Simulation summary

compound, theory, remark, barrier height for electrons going from SrHfO3 to Ba0.5Sr0.5Zr0.75Ti0.25O3 [eV]
SrHfO3/Ba0.5Sr0.5Zr0.75Ti0.25O3 on Ba0.5Sr0.5Zr0.75Ti0.25O3(001), a dielectric-dependent hybrid+SOC, this method failed a lab check: barrier for electrons, -1.706